{"formula": "Ca2MnPtO6", "sg": "C2/m", "xc": "r2SCAN+U", "EFG tensor eigenvalue Vzz for Ca [×10²¹ V/m²]": -2.95, "quadrupole asymmetry parameter for calcium": 0.47, "magnitude of the Ca quadrupole coupling constant [MHz]": 2.91, "highest Ca NQR frequency [MHz]": 0.610, "EFG tensor eigenvalue Vzz for Mn [×10²¹ V/m²]": 1.11, "quadrupole asymmetry parameter for manganese": 0.29}
{"formula": "orthorhombic MnTiN2", "sg": "Pnma, no. 62", "xc": "r²SCAN", "EFG tensor eigenvalue Vzz for Mn [×10²¹ V/m²]": -0.95, "quadrupole asymmetry parameter for manganese": 0.13, "magnitude of the Mn quadrupole coupling constant [MHz]": 7.57, "highest Mn NQR frequency [MHz]": 2.26, "EFG tensor eigenvalue Vzz for Ti [×10²¹ V/m²]": -1.81, "quadrupole asymmetry parameter for titanium": 0.87}
{"formula": "Pd3PtIn2", "sg": "Cmmm", "xc": "r²SCAN", "EFG tensor eigenvalue Vzz for In [×10²¹ V/m²]": -2.70, "quadrupole asymmetry parameter for indium": 0.42, "magnitude of the In quadrupole coupling constant [MHz]": 50.3, "highest In NQR frequency [MHz]": 8.26}
{"formula": "orthorhombic HfCoNiCu", "sg": "Pmmm, no. 47", "xc": "r²SCAN", "EFG tensor eigenvalue Vzz for Cu [×10²¹ V/m²]": -1.87, "quadrupole asymmetry parameter for copper": 0.91, "magnitude of the Cu quadrupole coupling constant [MHz]": 9.93, "highest Cu NQR frequency [MHz]": 5.61}
{"formula": "hexagonal CoS", "sg": "P6_3/m, no. 176", "xc": "r²SCAN", "EFG tensor eigenvalue Vzz for Co [×10²¹ V/m²]": -3.42, "quadrupole asymmetry parameter for cobalt": 0.19, "magnitude of the Co quadrupole coupling constant [MHz]": 34.8, "highest Co NQR frequency [MHz]": 7.42, "EFG tensor eigenvalue Vzz for S [×10²¹ V/m²]": -4.11, "quadrupole asymmetry parameter for sulfur": 0.42}
{"formula": "monoclinic NbAs2", "sg": "C2/m, no. 12", "xc": "r²SCAN", "EFG tensor eigenvalue Vzz for Nb [×10²¹ V/m²]": -5.87, "quadrupole asymmetry parameter for niobium": 0.32, "magnitude of the Nb quadrupole coupling constant [MHz]": 45.5, "highest Nb NQR frequency [MHz]": 7.51}
{"formula": "rhombohedral Y2MgPdO6", "sg": "R-3, no. 148", "xc": "r²SCAN", "EFG tensor eigenvalue Vzz for Y [×10²¹ V/m²]": 13.2, "quadrupole asymmetry parameter for yttrium": 0.00, "EFG tensor eigenvalue Vzz for Mg [×10²¹ V/m²]": 0.81, "quadrupole asymmetry parameter for magnesium": 0.00, "magnitude of the Mg quadrupole coupling constant [MHz]": 3.89, "highest Mg NQR frequency [MHz]": 1.17}
{"formula": "orthorhombic BaAu5In2", "sg": "Immm, no. 71", "xc": "r²SCAN", "EFG tensor eigenvalue Vzz for Ba [×10²¹ V/m²]": 7.63, "quadrupole asymmetry parameter for barium": 0.45, "magnitude of the Ba quadrupole coupling constant [MHz]": 43.5, "highest Ba NQR frequency [MHz]": 22.5, "EFG tensor eigenvalue Vzz for In [×10²¹ V/m²]": 12.5, "quadrupole asymmetry parameter for indium": 0.85}
{"formula": "Ba3AlS5", "sg": "I4/mcm", "xc": "r2SCAN+rVV10", "EFG tensor eigenvalue Vzz for Al [×10²¹ V/m²]": -0.65, "quadrupole asymmetry parameter for aluminum": 0.00, "magnitude of the Al quadrupole coupling constant [MHz]": 2.30, "highest Al NQR frequency [MHz]": 0.691}
{"formula": "orthorhombic ScNi5", "sg": "Cmmm, no. 65", "xc": "r²SCAN", "EFG tensor eigenvalue Vzz for Sc [×10²¹ V/m²]": 0.13, "quadrupole asymmetry parameter for scandium": 0.04, "magnitude of the Sc quadrupole coupling constant [MHz]": 0.695, "highest Sc NQR frequency [MHz]": 0.149}
{"formula": "monoclinic SrSnSe2", "sg": "Cm, no. 8", "xc": "r2SCAN+rVV10", "EFG tensor eigenvalue Vzz for Sr [×10²¹ V/m²]": -0.71, "quadrupole asymmetry parameter for strontium": 0.77, "magnitude of the Sr quadrupole coupling constant [MHz]": 5.25, "highest Sr NQR frequency [MHz]": 0.832, "EFG tensor eigenvalue Vzz for Sn [×10²¹ V/m²]": 6.28, "quadrupole asymmetry parameter for tin": 0.83}
{"formula": "orthorhombic Ba2InTeS5", "sg": "Cmc2_1, no. 36", "xc": "r2SCAN+rVV10", "EFG tensor eigenvalue Vzz for In [×10²¹ V/m²]": -3.19, "quadrupole asymmetry parameter for indium": 0.16, "magnitude of the In quadrupole coupling constant [MHz]": 59.6, "highest In NQR frequency [MHz]": 9.91, "EFG tensor eigenvalue Vzz for Te [×10²¹ V/m²]": -61.2, "quadrupole asymmetry parameter for tellurium": 0.25}
{"formula": "SrCu2Au10", "sg": "Fmmm", "xc": "r²SCAN", "EFG tensor eigenvalue Vzz for Cu [×10²¹ V/m²]": 2.89, "quadrupole asymmetry parameter for copper": 0.44, "magnitude of the Cu quadrupole coupling constant [MHz]": 15.4, "highest Cu NQR frequency [MHz]": 7.93}
{"formula": "rhombohedral Ti3W(PO4)6", "sg": "R3, no. 146", "xc": "r²SCAN", "EFG tensor eigenvalue Vzz for W [×10²¹ V/m²]": 2.50, "quadrupole asymmetry parameter for tungsten": 0.00}
{"formula": "tetragonal NbV5Sn2", "sg": "P-4m2, no. 115", "xc": "r²SCAN", "EFG tensor eigenvalue Vzz for Nb [×10²¹ V/m²]": 3.99, "quadrupole asymmetry parameter for niobium": 0.27, "magnitude of the Nb quadrupole coupling constant [MHz]": 30.9, "highest Nb NQR frequency [MHz]": 5.12, "EFG tensor eigenvalue Vzz for Sn [×10²¹ V/m²]": -3.88, "quadrupole asymmetry parameter for tin": 0.15}
{"formula": "rhombohedral Na3Y3ZrS8", "sg": "R-3m, no. 166", "xc": "r²SCAN", "EFG tensor eigenvalue Vzz for Na [×10²¹ V/m²]": -0.20, "quadrupole asymmetry parameter for sodium": 0.19, "magnitude of the Na quadrupole coupling constant [MHz]": 0.515, "highest Na NQR frequency [MHz]": 0.259, "EFG tensor eigenvalue Vzz for Y [×10²¹ V/m²]": 2.29, "quadrupole asymmetry parameter for yttrium": 0.04}
{"formula": "monoclinic Ni3B", "sg": "P2_1/m, no. 11", "xc": "r²SCAN", "EFG tensor eigenvalue Vzz for B [×10²¹ V/m²]": -0.35, "quadrupole asymmetry parameter for boron": 0.24, "magnitude of the B quadrupole coupling constant [MHz]": 0.342, "highest B NQR frequency [MHz]": 0.173}
{"formula": "Rb2ZnSi2O6", "sg": "C2221", "xc": "r²SCAN", "EFG tensor eigenvalue Vzz for Rb [×10²¹ V/m²]": 5.55, "quadrupole asymmetry parameter for rubidium": 0.59, "magnitude of the Rb quadrupole coupling constant [MHz]": 17.9, "highest Rb NQR frequency [MHz]": 9.46, "EFG tensor eigenvalue Vzz for Zn [×10²¹ V/m²]": 2.93, "quadrupole asymmetry parameter for zinc": 0.55}
{"formula": "monoclinic VNi3Ir", "sg": "Cm, no. 8", "xc": "r²SCAN", "EFG tensor eigenvalue Vzz for V [×10²¹ V/m²]": 1.56, "quadrupole asymmetry parameter for vanadium": 0.93, "magnitude of the V quadrupole coupling constant [MHz]": 1.96, "highest V NQR frequency [MHz]": 0.380}
{"formula": "orthorhombic C4H4ClN3", "sg": "Cmce, no. 64", "xc": "r2SCAN+rVV10", "EFG tensor eigenvalue Vzz for Cl [×10²¹ V/m²]": 35.8, "quadrupole asymmetry parameter for chlorine": 0.11, "magnitude of the Cl quadrupole coupling constant [MHz]": 70.8, "highest Cl NQR frequency [MHz]": 35.5}
{"formula": "YScRuPt", "sg": "P4mm", "xc": "r²SCAN", "EFG tensor eigenvalue Vzz for Y [×10²¹ V/m²]": 0.58, "quadrupole asymmetry parameter for yttrium": 0.00, "EFG tensor eigenvalue Vzz for Sc [×10²¹ V/m²]": 1.77, "quadrupole asymmetry parameter for scandium": 0.00, "magnitude of the Sc quadrupole coupling constant [MHz]": 9.40, "highest Sc NQR frequency [MHz]": 2.02}
{"formula": "triclinic Tl4TeO5", "sg": "P-1, no. 2", "xc": "r²SCAN", "EFG tensor eigenvalue Vzz for Te [×10²¹ V/m²]": -13.6, "quadrupole asymmetry parameter for tellurium": 0.18}
{"formula": "Cu2CoSn3S8", "sg": "R-3m", "xc": "r²SCAN", "EFG tensor eigenvalue Vzz for Cu [×10²¹ V/m²]": 0.65, "quadrupole asymmetry parameter for copper": 0.00, "magnitude of the Cu quadrupole coupling constant [MHz]": 3.46, "highest Cu NQR frequency [MHz]": 1.73, "EFG tensor eigenvalue Vzz for Co [×10²¹ V/m²]": -0.67, "quadrupole asymmetry parameter for cobalt": 0.00}
{"formula": "orthorhombic La3AgSi2", "sg": "Pnma, no. 62", "xc": "r²SCAN", "EFG tensor eigenvalue Vzz for Ag [×10²¹ V/m²]": 17.4, "quadrupole asymmetry parameter for silver": 0.11}
{"formula": "orthorhombic Sc5HfNi6", "sg": "Immm, no. 71", "xc": "r²SCAN", "EFG tensor eigenvalue Vzz for Hf [×10²¹ V/m²]": 1.30, "quadrupole asymmetry parameter for hafnium": 0.19, "magnitude of the Hf quadrupole coupling constant [MHz]": 106, "highest Hf NQR frequency [MHz]": 22.6}
{"formula": "tetragonal La2YScO", "sg": "P4/mmm, no. 123", "xc": "r2SCAN+rVV10", "EFG tensor eigenvalue Vzz for La [×10²¹ V/m²]": -16.3, "quadrupole asymmetry parameter for lanthanum": 0.55, "magnitude of the La quadrupole coupling constant [MHz]": 81.1, "highest La NQR frequency [MHz]": 16.8, "EFG tensor eigenvalue Vzz for Y [×10²¹ V/m²]": 3.19, "quadrupole asymmetry parameter for yttrium": 0.00}
{"formula": "tetragonal MnFeNi14", "sg": "P4/mmm, no. 123", "xc": "r²SCAN", "EFG tensor eigenvalue Vzz for Mn [×10²¹ V/m²]": -0.42, "quadrupole asymmetry parameter for manganese": 0.00, "magnitude of the Mn quadrupole coupling constant [MHz]": 3.35, "highest Mn NQR frequency [MHz]": 1.00, "EFG tensor eigenvalue Vzz for Fe [×10²¹ V/m²]": -1.05, "quadrupole asymmetry parameter for iron": 0.00}
{"formula": "rhombohedral K3Sm3HfS8", "sg": "R-3m, no. 166", "xc": "r2SCAN+rVV10", "EFG tensor eigenvalue Vzz for K [×10²¹ V/m²]": -1.88, "quadrupole asymmetry parameter for potassium": 0.08, "magnitude of the K quadrupole coupling constant [MHz]": 2.75, "highest K NQR frequency [MHz]": 1.37, "EFG tensor eigenvalue Vzz for Hf [×10²¹ V/m²]": 1.79, "quadrupole asymmetry parameter for hafnium": 0.00}
{"formula": "trigonal Sc3Rh4Ga2", "sg": "P-3m1, no. 164", "xc": "r²SCAN", "EFG tensor eigenvalue Vzz for Ga [×10²¹ V/m²]": 1.64, "quadrupole asymmetry parameter for gallium": 0.00, "magnitude of the Ga quadrupole coupling constant [MHz]": 6.76, "highest Ga NQR frequency [MHz]": 3.38}
{"formula": "orthorhombic Ba3SnAs4", "sg": "Pnma, no. 62", "xc": "r2SCAN+rVV10", "EFG tensor eigenvalue Vzz for Sn [×10²¹ V/m²]": 6.85, "quadrupole asymmetry parameter for tin": 0.80}
{"formula": "rhombohedral Zr2BS", "sg": "R-3m, no. 166", "xc": "r²SCAN", "EFG tensor eigenvalue Vzz for Zr [×10²¹ V/m²]": 1.00, "quadrupole asymmetry parameter for zirconium": 0.00, "magnitude of the Zr quadrupole coupling constant [MHz]": 4.25, "highest Zr NQR frequency [MHz]": 1.28, "EFG tensor eigenvalue Vzz for B [×10²¹ V/m²]": 0.07, "quadrupole asymmetry parameter for boron": 0.00}
{"formula": "hexagonal Y2Co2Te", "sg": "P6_3/mmc, no. 194", "xc": "r²SCAN", "EFG tensor eigenvalue Vzz for Te [×10²¹ V/m²]": 8.23, "quadrupole asymmetry parameter for tellurium": 0.00}